Calculated properties

- WTe2 on HfS2: r²SCAN+rVV10 with HSE06 band edges (remark: unreliable, as it has next to no gap) conduction band offset ΔEc (positive if lower in HfS₂) 1.15 eV